First-principles data

compound & symmetry & theory & result \\
\hline
AlSr$_2$O$_3$F & P4/nmm & r²SCAN & electron density of states mass 0.57 m_e; effective density of conduction states at 300 K 1.1e+19 per cm³; distance to the next conduction band 0.16 eV; hole mass 1.3 m_e; hole density of states mass 3.1 m_e; effective density of valence states at 300 K 1.4e+20 per cm³ \\
RbK2Br3 & P-3m1 & r2SCAN+rVV10 & electron density of states mass 0.38 m_e; effective density of conduction states at 300 K 5.9e+18 per cm³; distance to the next conduction band 1.33 eV; hole mass 3.3 m_e; hole density of states mass 5.3 m_e; effective density of valence states at 300 K 3.1e+20 per cm³ \\
PuInKCl$_5$ & P$\bar{1}$ & r2SCAN+rVV10 & electron density of states mass 11 m_e; effective density of conduction states at 300 K 8.7e+20 per cm³; distance to the next conduction band of its spin 0.05 eV; distance to the conduction bottom of the other spin 1.61 eV; hole density of states mass 19 m_e; effective density of valence states at 300 K 2.1e+21 per cm³ \\
Li$_2$KSiF$_8$ & P$\bar{1}$ & r²SCAN & electron density of states mass 6.0 m_e; effective density of conduction states at 300 K 3.7e+20 per cm³; hole mass 8.7 m_e; hole density of states mass 11 m_e; effective density of valence states at 300 K 9.2e+20 per cm³; distance to the next valence band of its spin 0.06 eV \\
CaV2O4 & R3m & r2SCAN+U & electron density of states mass 17 m_e; effective density of conduction states at 300 K 1.8e+21 per cm³; distance to the next conduction band of its spin 0.00 eV; hole mass 8.5 m_e; hole density of states mass 7.2 m_e; effective density of valence states at 300 K 4.8e+20 per cm³ \\
Ho2(C2O4)(HPO3)2·4H2O & P-1 & r²SCAN & electron density of states mass 11 m_e; effective density of conduction states at 300 K 9e+20 per cm³; distance to the next conduction band 2.46 eV; hole mass 12 m_e; hole density of states mass 12 m_e; effective density of valence states at 300 K 1.1e+21 per cm³ \\
Li$_3$BP$_2$O$_8$ & P$\bar{1}$ & r²SCAN & electron density of states mass 0.62 m_e; effective density of conduction states at 300 K 1.2e+19 per cm³; distance to the next conduction band 1.74 eV; hole mass 8.9 m_e; hole density of states mass 9.2 m_e; effective density of valence states at 300 K 6.9e+20 per cm³ \\
RaSnF4 & P4/nmm & r2SCAN+rVV10 & electron density of states mass 1.9 m_e; effective density of conduction states at 300 K 6.6e+19 per cm³; distance to the next conduction band 0.00 eV; hole mass 2.4 m_e; hole density of states mass 9.1 m_e; effective density of valence states at 300 K 6.9e+20 per cm³ \\
GeSe$_2$O$_6$ & P2$_1$/c & r²SCAN & electron density of states mass 1.1 m_e; effective density of conduction states at 300 K 2.8e+19 per cm³; distance to the next conduction band 0.38 eV; hole mass 6.0 m_e; hole density of states mass 9.2 m_e; effective density of valence states at 300 K 7e+20 per cm³ \\
RbKOHBr & P2$_1$/m & r2SCAN+rVV10 & electron density of states mass 0.41 m_e; effective density of conduction states at 300 K 6.6e+18 per cm³; distance to the next conduction band 1.58 eV; hole mass 20 m_e; hole density of states mass 26 m_e; effective density of valence states at 300 K 3.3e+21 per cm³ \\
PbCo$_2$As$_2$O$_8$ & R$\bar{3}$ & r2SCAN+U & electron density of states mass 0.65 m_e; effective density of conduction states at 300 K 1.3e+19 per cm³; distance to the next conduction band of its spin 0.15 eV; hole mass 13 m_e; hole density of states mass 14 m_e; effective density of valence states at 300 K 1.3e+21 per cm³ \\
Cd2MnSbO6 & C2/m & r2SCAN+U & electron density of states mass 7.0 m_e; effective density of conduction states at 300 K 4.7e+20 per cm³; distance to the next conduction band of its spin 1.69 eV; hole mass 8.6 m_e; hole density of states mass 15 m_e; effective density of valence states at 300 K 1.5e+21 per cm³ \\
SrGa2As2 & P2/m & r²SCAN & electron density of states mass 0.16 m_e; effective density of conduction states at 300 K 1.6e+18 per cm³; distance to the next conduction band 0.17 eV; hole mass 0.39 m_e; hole density of states mass 0.52 m_e; effective density of valence states at 300 K 9.4e+18 per cm³ \\
Na3Pu2Cl8 & C2/m & r2SCAN+rVV10 & electron density of states mass 7.0 m_e; effective density of conduction states at 300 K 4.7e+20 per cm³; distance to the next conduction band of its spin 0.36 eV; distance to the conduction bottom of the other spin 1.75 eV; hole mass 14 m_e; hole density of states mass 7.6 m_e \\
BiTb$_2$K$_3$Te$_6$ & C2/m & r2SCAN+rVV10 & electron density of states mass 1.7 m_e; effective density of conduction states at 300 K 5.5e+19 per cm³; distance to the next conduction band 0.10 eV; hole mass 1.8 m_e; hole density of states mass 3.5 m_e; effective density of valence states at 300 K 1.6e+20 per cm³ \\
C$_7$H$_6$F$_2$ & P2$_1$/c & r2SCAN+rVV10 & electron density of states mass 2.9 m_e; effective density of conduction states at 300 K 1.3e+20 per cm³; distance to the next conduction band 0.00 eV; hole mass 7.1 m_e; hole density of states mass 9.5 m_e; effective density of valence states at 300 K 7.3e+20 per cm³ \\
IrIn$_6$O$_{12}$ & R$\bar{3}$ & r²SCAN & electron density of states mass 8.2 m_e; effective density of conduction states at 300 K 5.9e+20 per cm³; distance to the next conduction band of its spin 0.00 eV; hole mass 5.4 m_e; hole density of states mass 4.9 m_e; effective density of valence states at 300 K 2.7e+20 per cm³ \\
AgLiGeO$_3$ & Pnma & r²SCAN & electron density of states mass 0.43 m_e; effective density of conduction states at 300 K 7e+18 per cm³; distance to the next conduction band 0.77 eV; hole mass 1.7 m_e; hole density of states mass 5.9 m_e; effective density of valence states at 300 K 3.6e+20 per cm³ \\
CaEu2(BO3)2 & C2/m & r²SCAN & electron density of states mass 0.48 m_e; effective density of conduction states at 300 K 8.2e+18 per cm³; distance to the next conduction band of its spin 1.19 eV; distance to the conduction bottom of the other spin 0.45 eV; hole mass 15 m_e; hole density of states mass 14 m_e \\
CrCs$_3$F$_7$ & Pbam & r2SCAN+U & electron density of states mass 20 m_e; effective density of conduction states at 300 K 2.2e+21 per cm³; distance to the next conduction band of its spin 0.00 eV; distance to the conduction bottom of the other spin 1.47 eV; hole mass 3.4 m_e; hole density of states mass 16 m_e \\
NaNdGa4S8 & Fddd & r²SCAN & electron density of states mass 0.73 m_e; effective density of conduction states at 300 K 1.6e+19 per cm³; distance to the next conduction band 0.50 eV; hole mass 1.4 m_e; hole density of states mass 2.5 m_e; effective density of valence states at 300 K 1e+20 per cm³ \\
ErYNCl3 & C2/m & r2SCAN+rVV10 & electron density of states mass 1.6 m_e; effective density of conduction states at 300 K 5.1e+19 per cm³; distance to the next conduction band 1.43 eV; hole mass 2.6 m_e; hole density of states mass 8.1 m_e; effective density of valence states at 300 K 5.8e+20 per cm³ \\
AgLaCaSe$_3$ & P2$_1$/m & r2SCAN+rVV10 & electron density of states mass 0.68 m_e; effective density of conduction states at 300 K 1.4e+19 per cm³; distance to the next conduction band 0.41 eV; hole mass 0.97 m_e; hole density of states mass 2.9 m_e; effective density of valence states at 300 K 1.3e+20 per cm³ \\
C$_8$H$_{16}$Au$_2$N$_8$Pt & P$\bar{1}$ & r2SCAN+rVV10 & electron density of states mass 1.8 m_e; effective density of conduction states at 300 K 6.1e+19 per cm³; distance to the next conduction band 0.23 eV; hole mass 0.44 m_e; hole density of states mass 3.7 m_e; effective density of valence states at 300 K 1.8e+20 per cm³ \\